DFT results

At the r²SCAN level, AgHfMgSc in P4mm shows an E_hull of 57 meV/atom, a cohesion energy of 3.83 eV atom⁻¹, a density of states at the Fermi level of 0.74 per eV per atom, a γ_bare of 6.92 mJ/(mol K²), a volumetric mass density of 7.08 g/cc and an energy of formation including the spin-orbit interaction of -0.087 eV atom⁻¹.
At the r²SCAN level, GaIn₃Ti₄ in P4/mmm shows an E_hull of 18 meV/atom, a cohesion energy of 3.92 eV atom⁻¹, a density of states at the Fermi level of 0.53 per eV per atom, a γ_bare of 10.00 mJ/(mol K²) and a volumetric mass density of 6.90 g/cc.
At the r²SCAN level, Ga₃Mn₄V₂ in P-3m1 shows an E_hull of 43 meV/atom, a cohesion energy of 3.68 eV atom⁻¹, a density of states at the Fermi level of 0.47 per eV per atom, a γ_bare of 9.99 mJ/(mol K²) and a volumetric mass density of 6.96 g/cc.
At the r²SCAN level, AlNbRu₂ in P4/mmm shows an E_hull of 77 meV/atom, a cohesion energy of 6.33 eV atom⁻¹, a density of states at the Fermi level of 0.13 per eV per atom, a γ_bare of 1.28 mJ/(mol K²) and a volumetric mass density of 9.20 g/cc.
At the r²SCAN level, YSc2MgCu4 in R-3m shows an E_hull of 52 meV/atom, a cohesion energy of 3.87 eV atom⁻¹, a density of states at the Fermi level of 0.60 per eV per atom, a γ_bare of 11.36 mJ/(mol K²) and a volumetric mass density of 5.38 g/cc.
According to r²SCAN, C₃Ge₃Mn₄Ti₂ in C2/c has an E_hull of 102 meV/atom, a cohesion energy of 5.06 eV atom⁻¹, a density of states at the Fermi level of 0.28 per eV per atom, a γ_bare of 7.9 mJ/(mol K²) and a volumetric mass density of 6.43 g/cc.
According to r²SCAN, NbNi₅Sn₅Ti₄ in R3m has an E_hull of 10 meV/atom, a cohesion energy of 4.83 eV atom⁻¹, a density of states at the Fermi level of 0.30 per eV per atom, a γ_bare of 10.8 mJ/(mol K²), a volumetric mass density of 7.51 g/cc and an energy of formation including the spin-orbit interaction of -0.512 eV atom⁻¹.
At the r²SCAN level, AuBa₈Ni₂ in C2/m shows an E_hull of 88 meV/atom, a cohesion energy of 2.71 eV atom⁻¹, a density of states at the Fermi level of 0.72 per eV per atom, a γ_bare of 18.6 mJ/(mol K²), a volumetric mass density of 4.39 g/cc and an energy of formation including the spin-orbit interaction of -0.074 eV atom⁻¹.
At the r²SCAN level, Y2PdIn in P4/mmm shows an E_hull of 105 meV/atom, a cohesion energy of 4.38 eV atom⁻¹, a density of states at the Fermi level of 0.50 per eV per atom, a γ_bare of 4.72 mJ/(mol K²) and a volumetric mass density of 6.88 g/cc.
According to r²SCAN, Ca₂Cu₃Ga₄Ni in P-4m2 has an E_hull of 36 meV/atom, a cohesion energy of 3.55 eV atom⁻¹, a density of states at the Fermi level of 0.45 per eV per atom, a γ_bare of 10.7 mJ/(mol K²) and a volumetric mass density of 5.89 g/cc.
According to r²SCAN, Ga₃Si₂Sr₂ in C2/m has an E_hull of 128 meV/atom, a cohesion energy of 3.46 eV atom⁻¹, a density of states at the Fermi level of 0.35 per eV per atom, a γ_bare of 5.74 mJ/(mol K²) and a volumetric mass density of 4.47 g/cc.
According to r²SCAN, CrAu14Ge in Amm2 has an E_hull of 50 meV/atom, a cohesion energy of 3.43 eV atom⁻¹, a density of states at the Fermi level of 0.33 per eV per atom, a γ_bare of 12.5 mJ/(mol K²), a volumetric mass density of 17.14 g/cc and an energy of formation including the spin-orbit interaction of 0.024 eV atom⁻¹.
According to r²SCAN, Ba12Pd6Bi in Im-3 has an E_hull of 38 meV/atom, a cohesion energy of 3.24 eV atom⁻¹, a density of states at the Fermi level of 0.63 per eV per atom, a γ_bare of 28.3 mJ/(mol K²), a volumetric mass density of 5.56 g/cc and an energy of formation including the spin-orbit interaction of -0.529 eV atom⁻¹.
At the r²SCAN level, Ni₂Sc₈Zn in C2/m shows an E_hull of 87 meV/atom, a cohesion energy of 4.10 eV atom⁻¹, a density of states at the Fermi level of 0.84 per eV per atom, a γ_bare of 21.7 mJ/(mol K²) and a volumetric mass density of 3.93 g/cc.
According to r²SCAN, Co₂₈Ni in I-43m has an E_hull of 48 meV/atom, a cohesion energy of 4.68 eV atom⁻¹, a density of states at the Fermi level of 0.77 per eV per atom, a γ_bare of 52.8 mJ/(mol K²) and a volumetric mass density of 9.01 g/cc.
At the r²SCAN level, Ti2Mn in I4/mmm shows an E_hull of 25 meV/atom, a cohesion energy of 4.26 eV atom⁻¹, a density of states at the Fermi level of 0.68 per eV per atom, a γ_bare of 4.80 mJ/(mol K²) and a volumetric mass density of 5.66 g/cc.
At the r²SCAN level, Ca2Rh5InAs2 in P4/mbm shows an E_hull of 22 meV/atom, a cohesion energy of 4.66 eV atom⁻¹, a density of states at the Fermi level of 0.29 per eV per atom, a γ_bare of 6.9 mJ/(mol K²) and a volumetric mass density of 8.30 g/cc.
At the r²SCAN level, As₆Sc₅Zr₅ in Amm2 shows an E_hull of 34 meV/atom, a cohesion energy of 5.30 eV atom⁻¹, a density of states at the Fermi level of 0.45 per eV per atom, a γ_bare of 17.1 mJ/(mol K²) and a volumetric mass density of 6.01 g/cc.
According to r²SCAN, CaCo₄Si₆ in I-42m has an E_hull of 92 meV/atom, a cohesion energy of 4.84 eV atom⁻¹, a density of states at the Fermi level of 0.30 per eV per atom, a γ_bare of 7.7 mJ/(mol K²) and a volumetric mass density of 4.95 g/cc.
According to r²SCAN, FeRh₃Ti₄ in P4/mmm has an E_hull of 19 meV/atom, a cohesion energy of 5.63 eV atom⁻¹, a density of states at the Fermi level of 0.76 per eV per atom, a γ_bare of 14.24 mJ/(mol K²) and a volumetric mass density of 8.04 g/cc.
According to r²SCAN, PrNiB4 in I4/mmm has an E_hull of 0.0 meV/atom, a density of states at the Fermi level of 0.31 per eV per atom, a γ_bare of 4.44 mJ/(mol K²) and a volumetric mass density of 6.28 g/cc.
At the r²SCAN level, Al₃GaIr₂Sc₂ in Cm shows an E_hull of 84 meV/atom, a cohesion energy of 5.37 eV atom⁻¹, a density of states at the Fermi level of 0.55 per eV per atom, a γ_bare of 10.48 mJ/(mol K²), a volumetric mass density of 7.59 g/cc and an energy of formation including the spin-orbit interaction of -0.876 eV atom⁻¹.
According to r²SCAN, Sr2MnPd3Sb4 in P-4m2 has an E_hull of 4 meV/atom, a cohesion energy of 3.72 eV atom⁻¹, a density of states at the Fermi level of 0.31 per eV per atom, a γ_bare of 7.4 mJ/(mol K²), a volumetric mass density of 7.24 g/cc and an energy of formation including the spin-orbit interaction of -0.785 eV atom⁻¹.
At the r²SCAN level, LaNbSi in I4/mmm shows an E_hull of 67 meV/atom, a cohesion energy of 5.58 eV atom⁻¹, a density of states at the Fermi level of 0.60 per eV per atom, a γ_bare of 4.23 mJ/(mol K²) and a volumetric mass density of 6.19 g/cc.